1. Y2AgS (space group Cmcm): r²SCAN+rVV10 compression modulus 85 GPa